DFT results

compound  space group  case  functional  volume per atom [Å3/atom]
SiGeS₂Se₂  C2/m  superlattice period 2 + 2  rev-vdW-DF2  27